| formula | space group | functional | result |
|---|---|---|---|
| β-Zr₂O(PO₄)₂ | - | DFT (r2SCAN) | (∂Eg/∂T)_V at 300 K -0.59 meV/K; constant-volume zero-point band-gap renormalisation -687 meV; vibrational correction to the static bandgap at 300 K without lattice expansion -774 meV |
| Mg₃WN₄ | Pmn2₁, #31 | DFT (r2SCAN) | (∂Eg/∂T)_V at 300 K -0.62 meV/K; constant-volume zero-point band-gap renormalisation -437 meV; vibrational correction to the static bandgap at 300 K without lattice expansion -545 meV |
| BN | F-43m | DFT (r2SCAN) | (∂Eg/∂T)_V at 300 K -0.12 meV/K; constant-volume zero-point band-gap renormalisation -420 meV; vibrational correction to the static bandgap at 300 K without lattice expansion -431 meV |
| MgZnTe2 | I-42d | DFT (r2SCAN) | dE_g/dT due to thermal expansion at 300 K -0.11 meV/K; ΔEg from zero-point lattice expansion -22 meV; thermal expansion contribution to the band gap renormalization at 300 K (including zero-point expansion) -39 meV |
| BiGaO₃ | Pcca, #54 | DFT (r2SCAN) | (∂Eg/∂T)_V at 300 K -0.54 meV/K; constant-volume zero-point band-gap renormalisation -297 meV; vibrational correction to the static bandgap at 300 K without lattice expansion -387 meV |